Computed values

Crystal  Symmetry  Case  Method  Theoretical band gap [eV]
PdHgF6  R-3  on the lattice of NiHgF6  B3LYP+SOC  3.96
chalcopyrite BeSiAs2  -  -  HSE06  1.66
MoAl7  P2/m  -  r²SCAN  0.00
Br2 Ti1  P-3m1  -  HSE06  2.65
Pt4In  -  (100) film, about 9 Å thick ({310} on the underlying cubic axes), with Ir for the outermost Pt  HSE06  0.00
ZnIr2Se4  Fd-3m  -  HSE06  1.67
NbVSi2As2  P4mm  -  r²SCAN  0.00
Mg2HfS4  P4122  -  HSE06  2.68